r2SCAN with spin–orbit coupling gives Nb2Co3Ge in P63/mmc a niobium orbital moment m$_{orb}$ for S ∥ c of -0.010 μ_B, a cobalt orbital moment m$_{orb}$ for S ∥ c of 0.068 μ_B and a Co orbital moment for magnetization along the a axis of 0.084 μ_B.